{"formula": "Li2ZnSnTe4", "sg": "I-42m", "xc": "PET-OMat-S (machine-learned potential)", "unit cell volume [Å³]": 511.0, "number of atoms in the cell": 16}
{"formula": "MnCr2O6", "sg": "P42/mnm", "xc": "r2SCAN+rVV10", "cell volume [Å³]": 167.0, "number of atoms in the cell": 18}
{"formula": "Cd2Zn3Se3Te2", "sg": "R3m", "xc": "MACE-MPA-0 (machine-learned potential)", "conventional cell volume (hexagonal axes, 30 atoms) [Å³]": 861.6}
{"formula": "C14 HfAl2", "sg": "P63/mmc", "xc": "r2SCAN-L", "unit cell volume (Z = 4) [Å³]": 203.3}
{"formula": "Pd2AuIn2", "sg": "P3m1", "xc": "PET-OMat-S (machine-learned potential)", "unit cell volume (5 atoms) [Å³]": 100.2, "volume per atom [Å³]": 20.04}
{"formula": "MnFeIr4Ga8", "sg": "C2/m", "xc": "DFT (PBEsol)", "volume of the unit cell [Å³]": 412.4, "number of atoms in the cell": 28}
{"formula": "CrIrTe", "sg": "Cmcm", "xc": "DFT-LDA", "unit cell volume (12 atoms) [Å³]": 227.3}
{"formula": "HfSSe", "sg": "P3m1", "xc": "PBE+D3(BJ)", "unit-cell volume [Å³]": 68.58, "number of atoms in the cell": 3}
{"formula": "Cu2ZnGeS4", "sg": "Ama2", "xc": "DFT (PBEsol)", "volume of the conventional unit cell [Å³]": 586.1, "number of formula units Z": 4}
{"formula": "ZrIr", "sg": "Cmcm", "xc": "PET-MAD-S 1.6 (machine-learned potential)", "unit-cell volume (16 atoms) [Å³]": 294.2, "volume per atom [Å³]": 18.38}
{"formula": "ScPdZn", "sg": "Cmcm", "xc": "DFT-LDA", "cell volume [Å³]": 194.0, "number of formula units Z": 4}
{"formula": "Pb2CGe", "sg": "P3m1", "xc": "optB86b-vdW", "volume of the conventional unit cell [Å³]": 292.9, "number of formula units Z": 3}